Within Boltzmann equation in PET-MAD, on a structure that the potential relaxed and DFT didn't, triclinic CdIn3AsSe4 in P1, no. 1 (temperature: 300) is found to have a relative weight of the Wigner coherence term in κ_lat at room temperature (BTE with an ML interatomic potential) of 1.45 %, a MLIP-BTE ratio of four-phonon to total scattering for heat-conducting modes at room temperature of 10.3 %, a MLIP-BTE mean free path Λ50 at 50% thermal conductivity accumulation at room temperature of 95.7 nm, an aa component of the lattice thermal conductivity tensor at room temperature (phonon Boltzmann equation, ML interatomic potential) of 3.44 W m-1 K-1, a b-axis lattice thermal conductivity at room temperature (machine-learned interatomic potential, phonon BTE) of 3.93 W m-1 K-1 and a lattice thermal conductivity along [001] at room temperature obtained by solving the BTE with MLIP force constants of 4.32 W m-1 K-1.
Within r2SCAN+rVV10 with HSE06 band edges, Zr on Y's site in Y2MgSe4 in Fd-3m (in the growth that favours it most) (remark: further charges may be stable) is found to have a defect formation energy at the valence band maximum (q = +1) of -1.39 eV and a defect formation energy at the valence band maximum (q = 0) of 0.33 eV.
Electron carriers in orthorhombic AgInTe2 in Pna21, no. 33 was studied in HSE06 with spin–orbit coupling, where its thermopower at 600 K for a doping level of 1e+18 cm⁻³ equals -280 uV/K and its thermopower at 600 K for a doping level of 1e+19 cm⁻³ equals -117 uV/K.
Within r2SCAN+rVV10 with HSE06 band edges, a cubic YPt3 (100)/orthorhombic MgB4 (101) Schottky contact (remark: this method failed a lab check: a barrier's change between two metals on one substrate) is found to have an n-SBH of 0.93 eV and a p-SBH of -0.26 eV.
Within MACE-MPA-0 (machine-learned potential), Ca2NiAu3Ga4 in P-4m2 (+3.6% biaxial strain in the (100) plane, other dimensions held) is found to have a ΔE vs. the undeformed cell of 21.96 meV/atom and a ⟨σ∥⟩ (tension positive) of 4.459 GPa.
monoclinic CoNi2Ge2 in P21/m, no. 11 was studied in DFT-r2SCAN, where its mass density equals 8.53 g/cm^3, its E_hull (compound itself excluded from the hull) equals 22 meV/atom, its E_coh per atom equals 4.55 eV/atom and its density of states at the Fermi level equals 0.54 per eV per atom.
Within DFT-PBEsol, orthorhombic TaNb2Mo3 (100) in Cmm2, no. 35 (9.6 Å film) is found to have a density of electronic states g(E) within roughly 0.2 eV on either side of the Fermi level of 1.123 states/eV per atom.
orthorhombic TiB3O6 in Pnma, no. 62 was studied in DFT-r2SCAN, where its largest atomic magnetic moment equals 0.42 μ_B, its net magnetization equals 0.00 T and its energy of the lowest non-ferromagnetic order relative to the ferromagnetic state equals -51 meV per magnetic atom.
Li2ZrGeN2O2 in Pmm2 was studied in DFT (LDA), where its electron effective mass equals 0.31 m0.
The 193Ir Mössbauer spectrum of CaIrSiO6 in P-31c was studied in DFT-r2SCAN, where its Ir Mössbauer isomer shift with respect to iridium metal equals 0.77 mm/s.
Within DFT-r2SCAN, tetragonal ordered Ba0.75Sr2.25AlO4F in P422, no. 89 is found to have a bulk/shear modulus ratio of 1.62, a longitudinal wave velocity of 5.93 km/s, a sound velocity vT (shear mode) of 3.45 km/s, an average sound velocity of 3.83 km/s, a Debye temperature (ΘD) of 465 K and a minimal lattice thermal conductivity (k_min) of 1.2 W m-1 K-1.
Within DFT-r2SCAN, orthorhombic La6MgIn5 in Cmmm, no. 65 is found to have an unscreened plasma energy of the conduction electrons of 2.46 eV, a minimum unscreened plasma energy over polarizations of 2.33 eV, a lowest volume plasmon energy Ep of 11.36 eV, a quasi-static Q_LSPR (−ε1/ε2) at 633 nm of 0.06, a solar absorptivity of the opaque material of 40 % and a fraction of daylight transmitted by a 10-nm-thick film of 21 %.
Within DFT-r2SCAN, Sc4RuCu2In in R-3m is found to have a n(Sc 3d) per atom summed over filled states of 1.9, an EF-referenced center of mass of the occupied Sc 3d partial DOS of -1.94 eV, a n(Ru 4d) per atom summed over filled states of 7.6, an EF-referenced center of mass of the occupied Ru 4d partial DOS of -2.14 eV, a n(Cu 3d) per atom summed over filled states of 9.7 and an EF-referenced center of mass of the occupied Cu 3d partial DOS of -3.20 eV.
monoclinic HfReSn2S8 in C2/m, no. 12 was studied in DFT-r2SCAN, where its average Hf-site bond length (6 nearest neighbors) equals 2.548 Å.
cubic Pt7Ag in Fm-3m, no. 225 was studied in PET-OMat-S (machine-learned potential), where its lowest q = 0 optical phonon frequency ν_opt (minus sign if imaginary) equals 80.11 cm⁻¹.
Within HSE06 with spin–orbit coupling, holes in monoclinic ordered Sc0.125Al0.875N in Cm, no. 8 is found to have a maximum PF/τ at room temperature of 14 ×10¹⁰ W/(m K² s), a maximum PF/τ at 600 K of 22 ×10¹⁰ W/(m K² s) and a maximum PF/τ at 900 K of 25 ×10¹⁰ W/(m K² s).